First-principles data

HSE06 with spin-orbit coupling where it matters, over all directions predicts that defect chalcopyrite CdIn2Te4 (I-4) has an electron band mass of 0.14 m0. As measured, CdIn2Te4 (I-4) has an electron mass of 0.15 m_e (approximate, nearly independent of composition across the CdIn2Se4-CdIn2Te4 alloys, thermoelectric power).